tetragonal W2Cu3Zn [P4/mmm] by optB86b-vdW -> unit cell volume (6 atoms) 80.51 Å³, volume per atom 13.42 Å³
Y3RuO7 [C2221] by r²SCAN -> volume of the conventional unit cell 568.5 Å³, number of formula units Z 4
tetragonal Ti2AuNiCu2In2 [P-4m2] by r²SCAN -> cell volume (8 atoms) 123.7 Å³
triclinic (SCl2)(POCl3) [P-1] by r2SCAN+D4 -> conventional cell volume 410.1 Å³, number of formula units Z 2, volume per atom 25.63 Å³
HfTiV2O8 [Imm2] by r2SCAN+D3(BJ)-ATM -> unit cell volume 255.3 Å³, number of formula units Z 2, volume per atom 10.64 Å³
monoclinic BiSbS3 [C2/m] by LDA -> unit-cell volume (20 atoms) 464.4 Å³
hexagonal Al2SeS [P63mc] by MACE-MPA-0+D3(BJ) (machine-learned potential) -> volume of the conventional unit cell 186.6 Å³, number of formula units Z 2
Hf6PtSb2 [P-62m] by r²SCAN -> volume of the unit cell (9 atoms) 190.4 Å³, volume per atom 21.16 Å³
monoclinic NbW5 [C2/m] by GGA-PBEsol -> cell volume V 191.2 Å³, number of atoms in the cell 12
Sc2VAlN [P4/mmm] by r²SCAN -> volume of the unit cell (Z = 1) 77.74 Å³
orthorhombic ZrRuP2 [Immm] by r2SCAN+rVV10 -> conventional cell volume 499.2 Å³, number of formula units Z 8
orthorhombic CdSn3Zn2O6 [Cmm2] by rev-vdW-DF2 -> volume of the conventional unit cell (24 atoms) 421.9 Å³
rhombohedral In4GaAs2P3 [R3m] by HISS -> cell volume V (hexagonal axes) 755.2 Å³, number of atoms in the cell 30
rhombohedral Ga3AlBSb5 [R3m] by r²SCAN -> cell volume V (hexagonal axes) 806.6 Å³, number of formula units Z 3
tetragonal ScAg2Ga2 [I4/mmm] by PET-MAD-S 1.6 (machine-learned potential) -> volume of the conventional unit cell 183.8 Å³, number of atoms in the cell 10
vanadium aluminium carbide MAX phase [P63/mmc] by GGA-PBEsol -> cell volume V 93.51 Å³, number of atoms in the cell 8
tetragonal AgIn3P2Te2 [P-4m2] by r²SCAN -> conventional cell volume (Z = 1) 237.0 Å³
hexagonal KTaW8Se6S12 [P63/mmc] by r2SCAN+rVV10 -> cell volume (Z = 2) 1286 Å³
In2Ga2N3Sb [R3m] by r2SCAN+SOC -> unit cell volume (hexagonal axes, 24 atoms) 413.9 Å³
monoclinic TlBi5B10O24 [P21] by HSE06+D3 -> unit cell volume (80 atoms) 915.2 Å³, volume per atom 11.44 Å³
orthorhombic TaPSe [Immm] by r²SCAN -> volume of the conventional unit cell (Z = 4) 210.4 Å³, volume per atom 17.53 Å³
orthorhombic LaPS [Pnma] by GGA-PBEsol -> volume of the conventional unit cell (24 atoms) 533.7 Å³, volume per atom 22.24 Å³
orthorhombic FeRuAl6 [Pmn21] by GGA-PBEsol -> unit cell volume 258.8 Å³, number of formula units Z 2
rhombohedral Ca3MgCo2Ni6 [R3m] by r²SCAN -> unit-cell volume (hexagonal axes, 36 atoms) 531.4 Å³
B2 ZrRu by BEEF-vdW -> volume of the conventional unit cell (2 atoms) 35.22 Å³, volume per atom 17.61 Å³
Fe5Co4Ni [P4/mmm] by r²SCAN -> cell volume (10 atoms) 114.7 Å³
Sr3ZnGe2 [Pnma] by r²SCAN -> conventional cell volume 716.4 Å³, number of atoms in the cell 24
orthorhombic Cs6LiO2 [Cmmm] by r²SCAN -> unit cell volume 970.7 Å³, number of formula units Z 2
C54 titanium disilicide by PET-OMat-S (machine-learned potential) -> cell volume (Z = 8) 339.4 Å³
monoclinic La2AgAuO6 [Pm] by LDA -> unit cell volume (10 atoms) 143.4 Å³
rhombohedral magnesium metastannate [R32] by r²SCAN -> unit cell volume (hexagonal axes) 337.5 Å³, number of formula units Z 6
Sr2IrPtIn4 [Amm2] by HSE -> unit cell volume (Z = 2) 391.5 Å³